Simulation summary

| Formula | Space group | Functional | Result |
|---|---|---|---|
| MoFe4 | I4/m, No. 87 | DFT (r2SCAN) | convex hull distance ΔE_hull 77 meV/atom; cohesive energy 4.78 eV/atom; N(EF) 0.51 per eV per atom; γ_bare 6.05 mJ/(mol K²); density ρ 8.58 g/cc |
| ScPt12Sn3 | P4/mmm | DFT (r2SCAN) | convex hull distance ΔE_hull 0.0 meV/atom; cohesive energy 5.70 eV/atom; N(EF) 0.41 per eV per atom; γ_bare 15.4 mJ/(mol K²); density ρ 17.61 g/cc; ΔEf with SOC -0.541 eV/atom |
| LaIrPd | Imma, No. 74 | DFT (r2SCAN) | convex hull distance ΔE_hull 64 meV/atom; cohesive energy 5.81 eV/atom; N(EF) 0.59 per eV per atom; γ_bare 4.20 mJ/(mol K²); density ρ 12.53 g/cc; ΔEf with SOC -0.753 eV/atom |
| Sc3FeRu4 | P4/mmm, No. 123 | DFT (r2SCAN) | convex hull distance ΔE_hull 53 meV/atom; cohesive energy 5.62 eV/atom; N(EF) 0.73 per eV per atom; γ_bare 13.84 mJ/(mol K²); density ρ 7.98 g/cc |
| NbNi4 | Imma | DFT (r2SCAN) | convex hull distance ΔE_hull 58 meV/atom; cohesive energy 5.18 eV/atom; N(EF) 0.39 per eV per atom; γ_bare 4.65 mJ/(mol K²); density ρ 9.24 g/cc |
| MnIr2Al4 | R-3m, No. 166 | DFT (r2SCAN) | convex hull distance ΔE_hull 0.0 meV/atom; cohesive energy 5.40 eV/atom; N(EF) 0.26 per eV per atom; γ_bare 4.20 mJ/(mol K²); density ρ 8.71 g/cc; ΔEf with SOC -0.839 eV/atom |
| Zr3RuZn2 | P4/mmm | DFT (r2SCAN) | convex hull distance ΔE_hull 19 meV/atom; cohesive energy 4.82 eV/atom; N(EF) 0.26 per eV per atom; γ_bare 3.66 mJ/(mol K²); density ρ 7.78 g/cc |
| Ta5MnRu4 | P4/mmm, No. 123 | DFT (r2SCAN) | convex hull distance ΔE_hull 69 meV/atom; cohesive energy 7.13 eV/atom; N(EF) 0.76 per eV per atom; γ_bare 18.0 mJ/(mol K²); density ρ 14.67 g/cc; ΔEf with SOC -0.324 eV/atom |
| Sc4ZrN4 | I4/m, No. 87 | DFT (r2SCAN) | convex hull distance ΔE_hull 52 meV/atom; cohesive energy 6.44 eV/atom; N(EF) 0.27 per eV per atom; γ_bare 5.67 mJ/(mol K²); density ρ 4.67 g/cc |
| LaMg5Zn2 | Immm, No. 71 | DFT (r2SCAN) | convex hull distance ΔE_hull 7 meV/atom; cohesive energy 2.10 eV/atom; N(EF) 0.41 per eV per atom; γ_bare 7.68 mJ/(mol K²); density ρ 3.56 g/cc |
| ZrMnNi4 | F-43m | DFT (r2SCAN) | convex hull distance ΔE_hull 0.0 meV/atom; cohesive energy 4.98 eV/atom; N(EF) 0.62 per eV per atom; γ_bare 8.76 mJ/(mol K²); density ρ 8.24 g/cc |
| CrPd3Cu | C2/c, No. 15 | DFT (r2SCAN) | convex hull distance ΔE_hull 23 meV/atom; cohesive energy 4.06 eV/atom; N(EF) 0.73 per eV per atom; γ_bare 8.55 mJ/(mol K²); density ρ 10.19 g/cc |